Calculated properties

r2SCAN+rVV10 predicts that the (0001) surface of K5Bi6Te12 in R-3m has an E_vac − E_F of 5.91 eV.
r2SCAN meta-GGA gives the ZrNi4Sn (110) surface in #216 (ZrNi2Sn termination above 2 Ni) an E_vac − E_F of 4.11 eV.
r2SCAN meta-GGA gives the Lu6MgPt7 (3-1-21) surface in #148 an E_vac − E_F of 3.55 eV.
r2SCAN meta-GGA predicts that the TaMoB (101) surface in #127 has an E_vac − E_F of 3.81 eV.
r2SCAN meta-GGA gives the MgPt (100) surface in #198 an E_vac − E_F of 4.13 eV.
r2SCAN meta-GGA gives the enargite-type Cu3SbS4 (010) surface (CuSbS termination above S) an E_vac − E_F of 5.29 eV.
r2SCAN meta-GGA gives the Lu2NiIn2Sn4 (151) surface in #65 (non-spin-polarized) an E_vac − E_F of 4.00 eV.
DFT-LDA gives the (100) surface of Sc2AlSi2 in P4/mbm (13.1 Å film) an E_vac − E_F of 3.75 eV.